Simulation summary

Task: estimate the r2SCAN meta-GGA result for rhombohedral Sn4Pt2Cr in R-3m.
Answer: energy above hull 20 meV/atom, cohesive energy 4.34 eV/atom, states at Fermi level 0.34 per eV per atom, unenhanced Sommerfeld coefficient 5.60 mJ/(mol K²), density 10.05 g/cm³ and formation energy with spin-orbit coupling -0.341 eV/atom

Q: What does r2SCAN meta-GGA give for tetragonal In7Ir2Y in I4/mmm?
A: The energy above hull is 12 meV/atom, the cohesive energy is 3.93 eV/atom, the states at Fermi level is 0.47 per eV per atom, the unenhanced Sommerfeld coefficient is 11.1 mJ/(mol K²), the density is 9.38 g/cm³ and the formation energy with spin-orbit coupling is -0.408 eV/atom.

Q: What does r2SCAN meta-GGA give for monoclinic Sn4In2Ca3 in C2/m?
A: The energy above hull is 70 meV/atom, the cohesive energy is 3.17 eV/atom, the states at Fermi level is 0.18 per eV per atom, the unenhanced Sommerfeld coefficient is 3.78 mJ/(mol K²), the density is 5.22 g/cm³ and the formation energy with spin-orbit coupling is -0.496 eV/atom.

Q: What does r2SCAN meta-GGA give for tetragonal Zn8Rh4La in I4/mmm?
A: The energy above hull is 73 meV/atom, the cohesive energy is 3.33 eV/atom, the states at Fermi level is 0.37 per eV per atom, the unenhanced Sommerfeld coefficient is 11.4 mJ/(mol K²) and the density is 8.75 g/cm³.

Task: estimate the r2SCAN meta-GGA result for tetragonal AuHf2Sb3 in P-4m2.
Answer: energy above hull 29 meV/atom, cohesive energy 4.44 eV/atom, states at Fermi level 0.47 per eV per atom, unenhanced Sommerfeld coefficient 6.66 mJ/(mol K²), density 11.22 g/cm³ and formation energy with spin-orbit coupling -0.474 eV/atom

Task: estimate the r2SCAN meta-GGA result for orthorhombic Ga4PdBa in Pmma.
Answer: energy above hull 96 meV/atom, cohesive energy 3.40 eV/atom, states at Fermi level 0.29 per eV per atom, unenhanced Sommerfeld coefficient 4.08 mJ/(mol K²) and density 6.67 g/cm³

Q: What does r2SCAN meta-GGA give for orthorhombic Ga9Pt2La3 in Immm?
A: The energy above hull is 90 meV/atom, the cohesive energy is 4.24 eV/atom, the states at Fermi level is 0.34 per eV per atom, the unenhanced Sommerfeld coefficient is 11.2 mJ/(mol K²), the density is 8.55 g/cm³ and the formation energy with spin-orbit coupling is -0.760 eV/atom.

Q: What does r2SCAN+rVV10 give for Ba6As3O2 in I4/mmm?
A: The energy above hull is 59 meV/atom, the cohesive energy is 4.42 eV/atom, the states at Fermi level is 0.60 per eV per atom, the unenhanced Sommerfeld coefficient is 15.5 mJ/(mol K²) and the density is 5.10 g/cm³.